First-principles data

We ran HSE06 with spin-orbit coupling on Cu2HgSnSe2S2 [C2] and found that its HSE06 linear spin-splitting constant α_VBM is 0.60 eV Å, its coefficient of the k-linear term in the conduction-band-edge spin splitting calculated with HSE06 is 0.28 eV Å, its HSE06 overall share of conduction-band-edge spins along a single axis is 68 %, its E_g^dir − E_g (HSE06+SOC) is 0.01 eV, its overall weight of one spin axis in the VB-edge spin texture with the HSE06 hybrid functional is 97 % and its valence-band-edge valley splitting calculated with HSE06 is 0.000 meV.